Within G0W0 and the Wannier-Mott model, for the lowest exciton, which may be dark or indirect, Sn2P2Se6 (tin selenohypodiphosphate) [P21/c] (on the r2SCAN+rVV10 structure) (remark: estimated for the indirect exciton, with the direct one at 2.08 eV, and with the binding by the Wannier–Mott model) is found to have a theoretical optical gap of 1.94 eV. When Sn2P2Se6 (P21/c) is measured, the band gap is 1.73 eV (single crystal).